{"compound": "Cu4LaAs2", "space_group": "P4_2/mnm", "method": "DFT (r2SCAN)", "ΔE_hull [meV atom⁻¹]": 85, "E_coh [eV/atom]": 4.09, "D(EF) [per eV per atom]": 0.27, "γ_bare [mJ/(mol K²)]": 4.48, "ρ [g cm⁻³]": 7.86}
{"compound": "AuPt3La2Si4", "space_group": "P-4m2", "method": "DFT (r2SCAN)", "ΔE_hull [meV atom⁻¹]": 12, "E_coh [eV/atom]": 5.78, "D(EF) [per eV per atom]": 0.42, "γ_bare [mJ/(mol K²)]": 9.8, "ρ [g cm⁻³]": 10.47, "ΔHf (incl. SOC) [eV/atom]": -1.081}
{"compound": "IrZn4Ga", "space_group": "C2/c", "method": "DFT (r2SCAN)", "ΔE_hull [meV atom⁻¹]": 100, "E_coh [eV/atom]": 2.81, "D(EF) [per eV per atom]": 0.15, "γ_bare [mJ/(mol K²)]": 2.16, "ρ [g cm⁻³]": 10.02, "ΔHf (incl. SOC) [eV/atom]": -0.165}
{"compound": "ZnSrP2", "space_group": "Pnma", "method": "DFT (r2SCAN)", "ΔE_hull [meV atom⁻¹]": 78, "E_coh [eV/atom]": 3.31, "D(EF) [per eV per atom]": 0.07, "γ_bare [mJ/(mol K²)]": 0.64, "ρ [g cm⁻³]": 4.24}
{"compound": "Sc2Y5La4", "space_group": "C2/m", "method": "DFT (r2SCAN)", "ΔE_hull [meV atom⁻¹]": 85, "E_coh [eV/atom]": 3.95, "D(EF) [per eV per atom]": 1.45, "γ_bare [mJ/(mol K²)]": 37.6, "ρ [g cm⁻³]": 4.90}
{"compound": "BePt4Th2Si3", "space_group": "P-4m2", "method": "DFT (r2SCAN)", "ΔE_hull [meV atom⁻¹]": 1, "E_coh [eV/atom]": 6.38, "D(EF) [per eV per atom]": 0.54, "γ_bare [mJ/(mol K²)]": 12.8, "ρ [g cm⁻³]": 12.68, "ΔHf (incl. SOC) [eV/atom]": -1.132}
{"compound": "AlMn3Zr2", "space_group": "C2/m", "method": "DFT (r2SCAN)", "E_coh [eV/atom]": 4.40, "D(EF) [per eV per atom]": 0.75, "γ_bare [mJ/(mol K²)]": 10.56, "ρ [g cm⁻³]": 6.11}
{"compound": "AuCu3Pt2", "space_group": "P4/mmm", "method": "DFT (r2SCAN)", "ΔE_hull [meV atom⁻¹]": 10, "E_coh [eV/atom]": 4.55, "D(EF) [per eV per atom]": 0.40, "γ_bare [mJ/(mol K²)]": 5.64, "ρ [g cm⁻³]": 15.61, "ΔHf (incl. SOC) [eV/atom]": -0.134}
{"compound": "AuCu3Ba2Sb4", "space_group": "P-4m2", "method": "DFT (r2SCAN)", "ΔE_hull [meV atom⁻¹]": 31, "E_coh [eV/atom]": 3.51, "D(EF) [per eV per atom]": 0.34, "γ_bare [mJ/(mol K²)]": 8.1, "ρ [g cm⁻³]": 7.82, "ΔHf (incl. SOC) [eV/atom]": -0.571}
{"compound": "RuBi6O12", "space_group": "P-1", "method": "DFT (r2SCAN)", "CV,m at 50 K [J/(mol K)]": 110, "CV,m at 100 K [J/(mol K)]": 220, "CV,m at 200 K [J/(mol K)]": 348, "CV,m at 298 K [J/(mol K)]": 405, "CV,m at 600 K [J/(mol K)]": 454, "CV,m at 1000 K [J/(mol K)]": 466}
{"compound": "YLaO2", "space_group": "R-3m", "method": "DFT (r2SCAN)", "ΔE_hull [meV atom⁻¹]": 120, "E_coh [eV/atom]": 6.50, "D(EF) [per eV per atom]": 0.15, "γ_bare [mJ/(mol K²)]": 1.44, "ρ [g cm⁻³]": 5.15}
{"compound": "AlAu2Ti", "system": "(110) film, around 9 Å in thickness", "method": "PBEsol+DMFT", "electronic specific heat coefficient Cel/T [mJ/(mol K²)]": 23.280}